Calculations on fluorite-type lutetium dihydride (space group Fm-3m) with DFT (r2SCAN) yield an energy of the highest-frequency phonon mode of 150 meV.
With r2SCAN+U, we obtain for TaTiFeO6 (space group P4_2nm) a one-dimensional rms displacement of Fe atoms at 0 K of 0.040 angstrom, a one-dimensional rms displacement of Ti atoms at 0 K of 0.042 angstrom, a one-dimensional rms displacement of Ta atoms at 0 K of 0.030 angstrom and a one-dimensional rms displacement of O atoms at 0 K of 0.053 angstrom.
Calculations on GaRuNiTi (space group F-43m) with DFT (r2SCAN) yield a D(EF) of 0.52 per eV per atom.
Calculations on C14 Be2Mo (space group P6_3/mmc) with r2SCAN+rVV10 yield a K0 of 208 GPa.
Calculations on AgInBr4 (space group P-42c) with r2SCAN+rVV10 yield an electric field gradient (EFG) Vzz at bromine nuclei of 32.9 ×10²¹ V/m², an asymmetry parameter of the electric field gradient at Br of 0.63, a magnitude of CQ(Br) of 246 MHz and a maximum bromine nuclear quadrupole resonance (NQR) frequency of 131 MHz.
With r2SCAN+U, we obtain for ScNiCsF6 (space group Imma) a magnetic moment per atom of 0.00 μB/atom.
With r2SCAN+rVV10 shifted to the HSE06 gap, we obtain for C4H2N3S2 (space group P-1) a calculated absorption onset relative to the band gap of 0.15 eV, a threshold energy for direct absorption of 10 per micrometer of 1.12 eV and a theoretical maximum power conversion efficiency of a 0.5 μm thick solar cell from direct absorption of 25.0 %.
Calculations on Mn5Si3-type Y5Si3 with revTPSS yield a magnetic moment per atom of 0.00 μB/atom.
With r2SCAN+U, we obtain for Mo3O5 (space group P-1) a max. atomic moment of 1.68 Bohr magnetons and a magnetization of 0.00 T.
Calculations on PtAu4 (space group I4/m) with DFT (LDA) (remark: without LO-TO splitting) yield a highest optical phonon frequency at Γ of 166 1/cm.
Calculations on neutral aluminum on the cobalt site (Al(Co)) (site 3 of 3) in AlCo5MoTa (space group Amm2) (32-site supercell, all Δμ = 0 relative to the elemental phases) with PET-OMat-S (machine-learned potential) yield an E_form of 0.10 eV.
With r2SCAN+D3(BJ)-ATM, we obtain for SrLa2S2H4 (space group I4/mmm) a wavenumber of the lowest-lying optical phonon at the Brillouin zone centre (negative if imaginary) of 75.92 1/cm, an orientationally averaged electronic relative permittivity εr,∞ of 5.668 and an orientationally averaged refractive index in the long-wavelength limit of 2.381.